Cs2GdScSe4 (P-3m1) by r²SCAN+rVV10 → principal component of the electric field gradient at the cesium site -16.6 ×10²¹ V/m², η of the EFG at Cs 0.00, absolute value of the nuclear quadrupole coupling constant of cesium 1.38 MHz, frequency of the uppermost Cs NQR line 0.296 MHz, principal component of the electric field gradient at the gadolinium site 1.04 ×10²¹ V/m², η of the EFG at Gd 0.05
BaSnS$_{2}$ (P2$_{1}$/c, monoclinic) by r²SCAN+rVV10 → principal component of the electric field gradient at the barium site 8.55 ×10²¹ V/m², η of the EFG at Ba 0.30, absolute value of the nuclear quadrupole coupling constant of barium 48.8 MHz, frequency of the uppermost Ba NQR line 24.7 MHz, principal component of the electric field gradient at the tin site -18.6 ×10²¹ V/m², η of the EFG at Sn 0.32
Y$_{2}$Fe$_{2}$Rh$_{2}$IrB$_{4}$ (Fmmm, orthorhombic) by r²SCAN → principal component of the electric field gradient at the yttrium site 7.28 ×10²¹ V/m², η of the EFG at Y 0.86, principal component of the electric field gradient at the iron site -7.47 ×10²¹ V/m², principal component of the electric field gradient at the rhodium site -9.75 ×10²¹ V/m², η of the EFG at Rh 0.99
PbBi$_{4}$Te$_{7}$ (P-3m1, trigonal) by r²SCAN+rVV10 → principal component of the electric field gradient at the lead site -0.40 ×10²¹ V/m², η of the EFG at Pb 0.00
Ba$_{4}$CrSn$_{3}$O$_{12}$ (Im-3m, cubic) by r²SCAN+U → principal component of the electric field gradient at the barium site -3.30 ×10²¹ V/m², η of the EFG at Ba 0.28, absolute value of the nuclear quadrupole coupling constant of barium 18.8 MHz, frequency of the uppermost Ba NQR line 9.55 MHz, principal component of the electric field gradient at the chromium site 8.71 ×10²¹ V/m², η of the EFG at Cr 0.00
Ag4BeCl6 (Cc) by r²SCAN+rVV10 → principal component of the electric field gradient at the beryllium site 0.081 ×10²¹ V/m², η of the EFG at Be 0.62, absolute value of the nuclear quadrupole coupling constant of beryllium 0.103 MHz, frequency of the uppermost Be NQR line 0.055 MHz
KTl$_{3}$Be$_{2}$F$_{8}$ (P-3m1, trigonal) by r²SCAN → principal component of the electric field gradient at the potassium site -2.50 ×10²¹ V/m², η of the EFG at K 0.00, absolute value of the nuclear quadrupole coupling constant of potassium 3.65 MHz, frequency of the uppermost K NQR line 1.82 MHz, principal component of the electric field gradient at the beryllium site -0.054 ×10²¹ V/m², η of the EFG at Be 0.00
Cs$_{6}$SBr$_{4}$ (R-3c, rhombohedral) by r²SCAN+rVV10 → principal component of the electric field gradient at the cesium site -8.10 ×10²¹ V/m², η of the EFG at Cs 0.43, absolute value of the nuclear quadrupole coupling constant of cesium 0.672 MHz, frequency of the uppermost Cs NQR line 0.141 MHz, principal component of the electric field gradient at the sulfur site -0.116 ×10²¹ V/m², η of the EFG at S 0.00
K2SnI2Cl2 (C2/m) by r²SCAN+rVV10 → principal component of the electric field gradient at the potassium site 0.82 ×10²¹ V/m², η of the EFG at K 0.32, absolute value of the nuclear quadrupole coupling constant of potassium 1.19 MHz, frequency of the uppermost K NQR line 0.606 MHz, principal component of the electric field gradient at the tin site -3.09 ×10²¹ V/m², η of the EFG at Sn 0.10
C$_{26}$H$_{18}$Br$_{4}$CuN$_{4}$O$_{2}$ (P-1, triclinic) by r²SCAN+rVV10 → principal component of the electric field gradient at the copper site 3.09 ×10²¹ V/m², η of the EFG at Cu 0.48, absolute value of the nuclear quadrupole coupling constant of copper 16.5 MHz, frequency of the uppermost Cu NQR line 8.54 MHz, principal component of the electric field gradient at the oxygen site 14.4 ×10²¹ V/m², η of the EFG at O 0.33
CaLa$_{2}$Ir$_{9}$ (R-3m, rhombohedral) by r²SCAN → principal component of the electric field gradient at the calcium site 3.37 ×10²¹ V/m², η of the EFG at Ca 0.00, absolute value of the nuclear quadrupole coupling constant of calcium 3.32 MHz, frequency of the uppermost Ca NQR line 0.712 MHz, η of the EFG at La 0.00
Ba3Te2F2 (C2/m) by r²SCAN+rVV10 → principal component of the electric field gradient at the tellurium site 6.57 ×10²¹ V/m², η of the EFG at Te 0.15, principal component of the electric field gradient at the fluorine site -0.90 ×10²¹ V/m², η of the EFG at F 0.01
PdTl2I2Cl2 (#25) by r²SCAN+rVV10 → principal component of the electric field gradient at the iodine site 55.2 ×10²¹ V/m², η of the EFG at I 0.04, absolute value of the nuclear quadrupole coupling constant of iodine 919 MHz, frequency of the uppermost I NQR line 276 MHz, principal component of the electric field gradient at the chlorine site 13.0 ×10²¹ V/m², η of the EFG at Cl 0.17
SrGaAs (Pnma) by r²SCAN+rVV10 → principal component of the electric field gradient at the strontium site 4.15 ×10²¹ V/m², η of the EFG at Sr 0.02, absolute value of the nuclear quadrupole coupling constant of strontium 30.6 MHz, frequency of the uppermost Sr NQR line 5.10 MHz, principal component of the electric field gradient at the gallium site 6.47 ×10²¹ V/m², η of the EFG at Ga 0.42
Sc$_{2}$BiTe (Pbcm, orthorhombic) by r²SCAN+rVV10 → principal component of the electric field gradient at the bismuth site 2.43 ×10²¹ V/m², η of the EFG at Bi 0.65, absolute value of the nuclear quadrupole coupling constant of bismuth 24.8 MHz, frequency of the uppermost Bi NQR line 3.99 MHz, principal component of the electric field gradient at the tellurium site 1.71 ×10²¹ V/m², η of the EFG at Te 0.84
NbIr$_{2}$Zn (I4/mmm, tetragonal) by r²SCAN → principal component of the electric field gradient at the niobium site -1.92 ×10²¹ V/m², η of the EFG at Nb 0.00, absolute value of the nuclear quadrupole coupling constant of niobium 14.8 MHz, frequency of the uppermost Nb NQR line 2.47 MHz, principal component of the electric field gradient at the zinc site 0.05 ×10²¹ V/m², η of the EFG at Zn 0.00